With SevenNet-0 (machine-learned potential), we obtain for hexagonal-diamond Ge [P63/mmc] a volume of the conventional unit cell of 95.27 Å³ and a number of atoms in the cell of 4.
With BEEF-vdW, we obtain for cubic Mg2Sn a volume of the conventional unit cell (Z = 4) of 322.2 Å³.
Calculations on monoclinic Ca3BeV12O32 [Cm, No. 8] with HSE06 hybrid DFT yield a volume of the conventional unit cell of 1303 Å³ and a number of formula units Z of 2.
Calculations on tetragonal Li2SrGeTe4 [I-42m, No. 121] with r²SCAN+rVV10 yield a volume of the conventional unit cell of 481.6 Å³ and a number of formula units Z of 2.
Calculations on ZnInO(BO3) [C2/m] with r2SCAN meta-GGA yield a volume of the conventional unit cell of 298.2 Å³ and a number of atoms in the cell of 28.
Calculations on rhombohedral NaLuPoTe [R-3m, No. 166] with PET-MAD-S 1.6+D3(BJ) (machine-learned potential) yield a volume of the conventional unit cell (hexagonal axes, 24 atoms) of 728.2 Å³.
With DFT (PBEsol), we obtain for C15 HfZn2 [Fd-3m, No. 227] a volume of the conventional unit cell of 378.9 Å³ and a number of formula units Z of 8.
With DFT (PBEsol), we obtain for trigonal Al3As2Sb [P31m, No. 157] a volume of the conventional unit cell (Z = 2) of 299.0 Å³.
Calculations on LaRhPd2Ga4 [R-3m] with r2SCAN meta-GGA yield a volume of the conventional unit cell (hexagonal axes) of 428.2 Å³ and a number of atoms in the cell of 24.
Calculations on tetragonal Pb3C2Ge [I-4m2, No. 119] with DFT-LDA yield a volume of the conventional unit cell of 248.9 Å³ and a number of formula units Z of 2.
With WC, we obtain for orthorhombic LaTaN2O [Pmc21, No. 26] a volume of the conventional unit cell of 131.4 Å³ and a number of formula units Z of 2.
Calculations on triclinic SnZrSiGeO7 [P1, No. 1] with HSE03 yield a volume of the conventional unit cell of 146.5 Å³, a number of atoms in the cell of 11 and a volume per atom of 13.32 Å³.
Calculations on PdTe [P42/mmc] with rev-vdW-DF2 yield a volume of the conventional unit cell (4 atoms) of 112.8 Å³ and a volume per atom of 28.19 Å³.
With r²SCAN+rVV10, we obtain for rhombohedral TlTeO3F3 [R3, No. 146] a volume of the conventional unit cell (hexagonal axes) of 331.2 Å³ and a number of atoms in the cell of 24.
Calculations on orthorhombic Ru6Zn5P [Immm, No. 71] with DFT (PBEsol) yield a volume of the conventional unit cell (24 atoms) of 313.3 Å³.
With r2SCAN meta-GGA, we obtain for orthorhombic CsRb3Co2O4 [Amm2, No. 38] a volume of the conventional unit cell of 481.0 Å³, a number of formula units Z of 2 and a volume per atom of 24.05 Å³.
With r2SCAN meta-GGA, we obtain for orthorhombic Ta2AsP [Imm2, No. 44] a volume of the conventional unit cell of 132.3 Å³ and a number of formula units Z of 2.
With r2SCAN meta-GGA, we obtain for K3NbS4 [I-43m] a volume of the conventional unit cell (16 atoms) of 466.7 Å³ and a volume per atom of 29.17 Å³.
With r2SCAN meta-GGA, we obtain for rhombohedral U4C2N [R-3m, No. 166] a volume of the conventional unit cell (hexagonal axes) of 336.0 Å³ and a number of atoms in the cell of 21.
With r²SCAN+rVV10, we obtain for CdZnSe2 [R3m] a volume of the conventional unit cell (hexagonal axes, 12 atoms) of 303.7 Å³.
With r²SCAN+rVV10, we obtain for FrRbAu4P2 [I-4m2] a volume of the conventional unit cell of 516.2 Å³ and a number of formula units Z of 2.
Calculations on rhombohedral PbGa3O6 [R-3, No. 148] with r2SCAN meta-GGA yield a volume of the conventional unit cell (hexagonal axes) of 713.4 Å³ and a number of formula units Z of 6.
Calculations on trigonal SnSiC2 [P3m1, No. 156] with DFT (PBE) yield a volume of the conventional unit cell of 107.0 Å³, a number of atoms in the cell of 8 and a volume per atom of 13.38 Å³.
Calculations on Te2O3F2 [P-1] with HSE06+D3 yield a volume of the conventional unit cell of 210.1 Å³, a number of atoms in the cell of 14 and a volume per atom of 15.01 Å³.
Calculations on orthorhombic Mn5Ge [Cmmm, No. 65] with r2SCAN meta-GGA yield a volume of the conventional unit cell (Z = 2) of 177.0 Å³.
Calculations on Mg4Rh2NiAu [R-3m] with DFT (PBEsol) yield a volume of the conventional unit cell (hexagonal axes) of 356.0 Å³ and a number of atoms in the cell of 24.
With DFT (PBEsol), we obtain for orthorhombic Bi4O4TeS [Cmmm, No. 65] a volume of the conventional unit cell (20 atoms) of 374.5 Å³ and a volume per atom of 18.73 Å³.
Calculations on tetragonal Sr2NiTaO6 [I4/m, No. 87] with r²SCAN+U yield a volume of the conventional unit cell of 241.4 Å³ and a number of formula units Z of 2.
Calculations on tetragonal MgTe3 [P-421m, No. 113] with DFT (PBEsol) yield a volume of the conventional unit cell (8 atoms) of 262.1 Å³.
With SevenNet-l3i5 (machine-learned potential), we obtain for orthorhombic BaSnZr2O6 [Amm2, No. 38] a volume of the conventional unit cell of 306.6 Å³, a number of formula units Z of 2 and a volume per atom of 15.33 Å³.
With r2SCAN meta-GGA, we obtain for rhombohedral RuPt2AgAl4 [R-3m, No. 166] a volume of the conventional unit cell (hexagonal axes, 24 atoms) of 343.1 Å³ and a volume per atom of 14.30 Å³.
With DFT-LDA, we obtain for alpha-CsCl a volume of the conventional unit cell (2 atoms) of 62.00 Å³ and a volume per atom of 31.00 Å³.